Task: estimate the HSE06 result for Cu3Ga3SiSe8 [#81].
Answer: average volume per atom 22.8 Å^3/atom

Task: estimate the PBEsol result for Mg2LuNbO6 [#146].
Answer: lowest Γ-point phonon frequency excluding acoustic modes (imaginary reported as negative) 152.1 cm-1, mean electronic dielectric constant ε∞ 4.466, static refractive index n(0) averaged over directions 2.113 and optical anisotropy Δn (ne − no) -0.037

Q: What does PET-OMAD-S (machine-learned potential) give for InGa3PSb3 [#156] (under uniaxial strain of -2% in the [1-100] direction)?
A: The average volume per atom is 27.5 Å^3/atom.

Q: What does r²SCAN give for Dy4CrGa12 [Im-3m]?
A: The number of electrons in occupied 5d states per Dy atom is 2.4, the DOS-weighted average of E − EF over occupied Dy 5d states is -2.60 eV, the number of electrons in occupied 3d states per Cr atom is 5.0, the DOS-weighted average of E − EF over occupied Cr 3d states is -1.85 eV, the number of electrons in occupied 4s states per Ga atom is 1.1 and the DOS-weighted average of E − EF over occupied Ga 4s states is -6.23 eV.

Q: What does r²SCAN give for Pr2O2S [#164] (+1.5% biaxial strain parallel to (11-20), zero out-of-plane strain)?
A: The maximum local spin moment is 1.837 μ_B.

Task: estimate the r2SCAN+U+rVV10 result for RbYCoCl6 [#5].
Answer: electron DOS effective mass 13 mₑ, effective DOS Nc (T = 300 K) 1.2e+21 cm^-3, gap to the next-higher conduction band in the same spin channel 0.60 eV, spin splitting between the conduction band edges 1.58 eV, effective mass of holes 9.3 mₑ and hole DOS mass mdh 6.7 mₑ

Task: estimate the r²SCAN result for Ti4VPd [#12] (remark: metallic, and in good metals electrons carry most of the heat).
Answer: bulk-to-shear modulus ratio 2.12, longitudinal wave speed cL 6.01 km s⁻¹, transverse sound velocity 3.24 km s⁻¹, average sound velocity 3.61 km s⁻¹, Debye temperature TD 426 K and glass limit of κ_lat 1.1 W/(m·K)

Q: What does r²SCAN give for Ca2PuO4 [Pbam]?
A: The average electron effective mass is 15.00 mₑ.

Task: estimate the r²SCAN result for Zn2Sn3O8 [C2/m].
Answer: Fröhlich polaron constant α of conduction electrons 1.33, electron polaron binding energy Ep 81 meV, effective mass of the electron polaron 0.33 mₑ, Fröhlich electron-phonon coupling parameter for holes 4.64, polaron binding energy for holes 303 meV and ⟨ħω_LO⟩ 60 meV

Q: What does r²SCAN give for LaCu2Ga2 [#139]?
A: The D(EF) is 0.55 per eV per atom.

Task: estimate the r²SCAN result for PdPt14Cu [#38].
Answer: magnitude of e²qQ/h at the Cu site 3.86 MHz and highest ν_NQR(Cu) 1.93 MHz

Task: estimate the r²SCAN result for Y5Ga3 [#193].
Answer: number of electrons in occupied 4d states per Y atom 1.9, DOS-weighted average of E − EF over occupied Y 4d states -1.27 eV, number of electrons in occupied 4s states per Ga atom 1.2, DOS-weighted average of E − EF over occupied Ga 4s states -5.81 eV, number of electrons in occupied 4p states per Ga atom 2.6 and DOS-weighted average of E − EF over occupied Ga 4p states -1.16 eV

Q: What does r2SCAN+rVV10 give for RbAlThTe4 [#11]?
A: The average volume per atom is 36.3 Å^3/atom.

Task: estimate the r²SCAN result for Ti2VAg [#123].
Answer: absorptive part ε2 of the interband dielectric function averaged from 800 to 2500 nm 37

Task: estimate the HSE06 result for a random mixed crystal of Zn0.75Mg0.25Al2O4 [#227].
Answer: calculated energy gap including spin-orbit interaction 6.22 eV and calculated bowing parameter b of the energy gap 0.37 eV

Q: What does HSE06 give for the (001) surface plane of C5H10ErNO8 [#4] (HO (out of CHO) termination above H, C (out of CHO) and H, from the bulk band edges) (remark: 4f levels left out)?
A: The surface EA is 1.38 eV.

Q: What does r²SCAN give for Ba3SrRh4Co4Sn8 [I4mm]?
A: The heat of formation is -0.33 eV atom⁻¹.

Q: What does r2SCAN+rVV10 give for Sn3TeS2 [Immm]?
A: The volume-normalised absorption cross-section of a small spherical particle in water over 400–700 nm is 9.3 μm²/μm³ and the volume-normalised absorption cross-section of a small spherical particle in water over 700–1350 nm is 2.3 μm²/μm³.

Task: estimate the r2SCAN+U result for Mg14MnVO16 [#47].
Answer: EFG tensor eigenvalue Vzz for Mn 1.77 ×10²¹ V/m², Mn quadrupolar asymmetry parameter ηQ 0.67, magnitude of e²qQ/h at the Mn site 14.2 MHz, highest ν_NQR(Mn) 3.95 MHz, EFG tensor eigenvalue Vzz for V 1.41 ×10²¹ V/m² and V quadrupolar asymmetry parameter ηQ 0.77

Q: What does r2SCAN+U give for SrCoP2O7 [#14] (temperature: 600 K)?
A: The phonon thermal conductivity in the a direction inside one 100 nm grain is 1.4 W/(m·K), the lattice thermal conductivity along the b axis within a single 100 nm grain is 1.5 W/(m·K) and the c-axis lattice thermal conductivity of a single 100 nm grain is 1.3 W/(m·K).

Q: What does r2SCAN+rVV10 with HSE06 band edges give for interstitial H in Al2SbAs [I-42d] (in the growth that favours it most)?
A: The formation energy ΔEf with the Fermi level at the center of the bandgap is 1.58 eV.

Q: What does r2SCAN+U give for NiRhF6 [#148]?
A: The distance to the convex hull is 0.0 meV/atom and the crystal density is 4.81 g cm⁻³.

Task: estimate the r2SCAN+rVV10 with HSE06 band edges result for BiGaO3 (001) on CaO (100).
Answer: ΔEv (BiGaO3 relative to CaO) 0.0240 eV and ΔEc (BiGaO3 relative to CaO) -2.35 eV

Q: What does r²SCAN give for Ba2AlH7 [#15]?
A: The Bader partial charge averaged over Ba sites is 1.47 e, the Bader partial charge averaged over Al sites is 2.34 e and the Bader partial charge averaged over H sites is -0.75 e.